{"compound": "Sc₂CoRh", "space_group": "#225", "method": "DFT-r2SCAN", "absorption of a small sphere in water (400 to 700 nm) [μm²/μm³]": 16, "absorption of a small sphere in water (700 to 1350 nm) [μm²/μm³]": 5.8}
{"compound": "Ag₅Au₅Al₂", "space_group": "#12", "method": "DFT-r2SCAN", "absorption of a small sphere in water (400 to 700 nm) [μm²/μm³]": 24, "absorption of a small sphere in water (700 to 1350 nm) [μm²/μm³]": 1.9}
{"compound": "AgTe₂Se", "space_group": "#160", "method": "r2SCAN+rVV10", "absorption of a small sphere in water (400 to 700 nm) [μm²/μm³]": 7.3, "absorption of a small sphere in water (700 to 1350 nm) [μm²/μm³]": 1.8}
{"compound": "CaMgAg₄", "space_group": "#216", "method": "DFT-r2SCAN", "absorption of a small sphere in water (400 to 700 nm) [μm²/μm³]": 33, "absorption of a small sphere in water (700 to 1350 nm) [μm²/μm³]": 2.7}
{"compound": "Ba₂Pt₄Zn₃Ga", "space_group": "#115", "method": "DFT-r2SCAN", "absorption of a small sphere in water (400 to 700 nm) [μm²/μm³]": 22, "absorption of a small sphere in water (700 to 1350 nm) [μm²/μm³]": 5.3}
{"compound": "Sc2Zn16Si", "space_group": "R3m", "method": "DFT-r2SCAN", "absorption of a small sphere in water (400 to 700 nm) [μm²/μm³]": 8.2, "absorption of a small sphere in water (700 to 1350 nm) [μm²/μm³]": 4.1}
{"compound": "Ba₄HfNb₉O₁₈", "space_group": "#123", "method": "DFT-r2SCAN", "absorption of a small sphere in water (400 to 700 nm) [μm²/μm³]": 17, "absorption of a small sphere in water (700 to 1350 nm) [μm²/μm³]": 7.3}
{"compound": "Y₂Pt₄SnGe₃", "space_group": "#115", "method": "DFT-r2SCAN", "absorption of a small sphere in water (400 to 700 nm) [μm²/μm³]": 19, "absorption of a small sphere in water (700 to 1350 nm) [μm²/μm³]": 7.0}
{"compound": "SrAg₈Zn₄", "space_group": "#139", "method": "DFT-r2SCAN", "absorption of a small sphere in water (400 to 700 nm) [μm²/μm³]": 19, "absorption of a small sphere in water (700 to 1350 nm) [μm²/μm³]": 2.4}
{"compound": "Ta2WCr", "space_group": "Fm-3m", "method": "DFT-r2SCAN", "absorption of a small sphere in water (400 to 700 nm) [μm²/μm³]": 11, "absorption of a small sphere in water (700 to 1350 nm) [μm²/μm³]": 5.2}
{"compound": "V₃Cr₂Fe", "space_group": "#123", "method": "DFT-r2SCAN", "absorption of a small sphere in water (400 to 700 nm) [μm²/μm³]": 8.0, "absorption of a small sphere in water (700 to 1350 nm) [μm²/μm³]": 4.4}
{"compound": "Cs₃Ag₂SrBr₉", "space_group": "#164", "method": "r2SCAN+rVV10", "absorption of a small sphere in water (400 to 700 nm) [μm²/μm³]": 7.2, "absorption of a small sphere in water (700 to 1350 nm) [μm²/μm³]": 19}
{"compound": "Pd9Au2Bi", "space_group": "P4/mmm", "method": "DFT-r2SCAN", "absorption of a small sphere in water (400 to 700 nm) [μm²/μm³]": 17, "absorption of a small sphere in water (700 to 1350 nm) [μm²/μm³]": 3.6}
{"compound": "Au₆GaBi", "space_group": "#123", "method": "DFT-r2SCAN", "absorption of a small sphere in water (400 to 700 nm) [μm²/μm³]": 16, "absorption of a small sphere in water (700 to 1350 nm) [μm²/μm³]": 3.1}
{"compound": "LaNi₄Ga", "space_group": "#65", "method": "DFT-r2SCAN", "absorption of a small sphere in water (400 to 700 nm) [μm²/μm³]": 19, "absorption of a small sphere in water (700 to 1350 nm) [μm²/μm³]": 4.1}
{"compound": "Ca₅In", "space_group": "#123", "method": "DFT-r2SCAN", "absorption of a small sphere in water (400 to 700 nm) [μm²/μm³]": 60, "absorption of a small sphere in water (700 to 1350 nm) [μm²/μm³]": 5.0}
{"compound": "YCoAl₄", "space_group": "#63", "method": "DFT-r2SCAN", "absorption of a small sphere in water (400 to 700 nm) [μm²/μm³]": 13, "absorption of a small sphere in water (700 to 1350 nm) [μm²/μm³]": 4.9}
{"compound": "La₃Ni₇Pd₂", "space_group": "#166", "method": "DFT-r2SCAN", "absorption of a small sphere in water (400 to 700 nm) [μm²/μm³]": 13, "absorption of a small sphere in water (700 to 1350 nm) [μm²/μm³]": 3.9}
{"compound": "Mn₃Rh", "space_group": "#139", "method": "DFT-r2SCAN", "absorption of a small sphere in water (400 to 700 nm) [μm²/μm³]": 11, "absorption of a small sphere in water (700 to 1350 nm) [μm²/μm³]": 3.5}
{"compound": "CaYZnGa", "space_group": "#216", "method": "DFT-r2SCAN", "absorption of a small sphere in water (400 to 700 nm) [μm²/μm³]": 13, "absorption of a small sphere in water (700 to 1350 nm) [μm²/μm³]": 8.9}
{"compound": "Ag3SiS4", "space_group": "Pmn21", "method": "DFT-r2SCAN", "absorption of a small sphere in water (400 to 700 nm) [μm²/μm³]": 2.6, "absorption of a small sphere in water (700 to 1350 nm) [μm²/μm³]": 14}
{"compound": "ThCr2Si2-type PrNi₂As₂", "method": "DFT-r2SCAN", "absorption of a small sphere in water (400 to 700 nm) [μm²/μm³]": 20, "absorption of a small sphere in water (700 to 1350 nm) [μm²/μm³]": 5.7}
{"compound": "ScRh₃B₂", "space_group": "#191", "method": "DFT-r2SCAN", "absorption of a small sphere in water (400 to 700 nm) [μm²/μm³]": 14, "absorption of a small sphere in water (700 to 1350 nm) [μm²/μm³]": 6.3}
{"compound": "WRh₉Ga₂", "space_group": "#123", "method": "DFT-r2SCAN", "absorption of a small sphere in water (400 to 700 nm) [μm²/μm³]": 8.7, "absorption of a small sphere in water (700 to 1350 nm) [μm²/μm³]": 3.1}